DFT-r2SCAN run on monoclinic Ca₂RhGa₆ [C2/m] finished: DOS at EF = 0.24 per eV per atom